Mg2Cd5Se7 [R3m] was studied in PBEsol, where its volume of the unit cell (hexagonal axes) equals 1161 Å³ and its number of atoms in the cell equals 42.